{"formula": "ScMnCu4Ga2", "sg": "P4/mmm", "xc": "r²SCAN", "d ln μ/d ln V of the magnetic moment μ": 0.40, "bulk modulus [GPa]": 121}
{"formula": "Sr3Al2NbO9", "sg": "P-3m1", "xc": "r²SCAN", "d ln μ/d ln V of the magnetic moment μ": 0.30, "bulk modulus [GPa]": 177}